Crystal  Space group  Functional  Result
Mn₂Au₅  C2/m  r²SCAN  first-neighbor distance r(Au–Au) 2.81 Å; minimum Mn–Au interatomic distance 2.82 Å
Cs3RbHg2Cl8  P-3m1  r2SCAN+rVV10  minimum Hg–Cl interatomic distance 2.39 Å; minimum Rb–Cl interatomic distance 3.03 Å; minimum Cs–Cl interatomic distance 3.27 Å
Mg3Pd2Ga3  Cmcm  r²SCAN  minimum Pd–Ga interatomic distance 2.48 Å; minimum Mg–Ga interatomic distance 2.80 Å; minimum Mg–Pd interatomic distance 2.82 Å
Fe₃RhPt₂  P4/mmm  r²SCAN  minimum Fe–Rh interatomic distance 2.59 Å; minimum Fe–Pt interatomic distance 2.66 Å
K₃Na₂TlBr₆  C2/m  r2SCAN+rVV10  minimum Na–Br interatomic distance 2.99 Å; minimum K–Br interatomic distance 3.15 Å; minimum Tl–Br interatomic distance 3.23 Å
La₃Ni₆Rh₂Pt  R3̄m  r²SCAN  minimum Ni–Rh interatomic distance 2.52 Å; minimum Ni–Pt interatomic distance 2.67 Å; minimum La–Ni interatomic distance 2.92 Å; minimum La–Rh interatomic distance 2.95 Å
BaMg₂Se₃  Immm  r2SCAN+rVV10  minimum Mg–Se interatomic distance 2.58 Å; minimum Ba–Se interatomic distance 3.40 Å
Ca₅Sn₄  C2/m  r²SCAN  first-neighbor distance r(Sn–Sn) 2.92 Å; minimum Ca–Sn interatomic distance 3.15 Å
pyrochlore Lu₂Ir₂O₇  -  r²SCAN  minimum Ir–O interatomic distance 2.00 Å; minimum Lu–O interatomic distance 2.18 Å
Ca₃Ag₄In  P4/mmm  r²SCAN  minimum Ag–In interatomic distance 3.06 Å; minimum Ca–Ag interatomic distance 3.06 Å
K4FeNp3O12  Im-3m  r²SCAN  minimum Np–O interatomic distance 1.98 Å; minimum Fe–O interatomic distance 2.21 Å; minimum K–O interatomic distance 2.96 Å
Tl2Ac2NpS6  C2/m  r2SCAN+rVV10  minimum Np–S interatomic distance 2.72 Å; minimum Ac–S interatomic distance 2.96 Å; minimum Tl–S interatomic distance 3.17 Å
V₃Cr₃Ge₂  R32  r²SCAN  minimum V–Cr interatomic distance 2.32 Å; minimum Cr–Ge interatomic distance 2.59 Å
Mg₂As₂O₅  P1̄  r²SCAN  minimum As–O interatomic distance 1.74 Å; minimum Mg–O interatomic distance 1.97 Å
Ti₆Ga₂As  P6̄2m  r²SCAN  minimum Ti–As interatomic distance 2.53 Å; minimum Ti–Ga interatomic distance 2.61 Å
K3La3PtO8  R-3m  r²SCAN  minimum Pt–O interatomic distance 2.11 Å; minimum La–O interatomic distance 2.38 Å; minimum K–O interatomic distance 2.79 Å
K3Tb3ThSe8  R-3m  r2SCAN+rVV10  minimum Tb–Se interatomic distance 2.88 Å; minimum Th–Se interatomic distance 2.91 Å; minimum K–Se interatomic distance 3.29 Å
Ba₃LaLuS₆  R3̄c  r2SCAN+rVV10  minimum Lu–S interatomic distance 2.66 Å; minimum La–S interatomic distance 2.89 Å; minimum Ba–S interatomic distance 3.17 Å
NiCo2AsO6  R3  r2SCAN+U  minimum As–O interatomic distance 1.84 Å; minimum Co–O interatomic distance 1.91 Å; minimum Ni–O interatomic distance 1.99 Å
CoRh₂Zn  Fm3̄m  r²SCAN  minimum Co–Rh interatomic distance 2.58 Å; minimum Rh–Zn interatomic distance 2.58 Å
C₅H₆N₄O₄  P2₁/c  r2SCAN+rVV10  minimum H–N interatomic distance 1.04 Å; minimum C–H interatomic distance 1.08 Å; minimum O–N interatomic distance 1.22 Å; first-neighbor distance r(N–N) 1.37 Å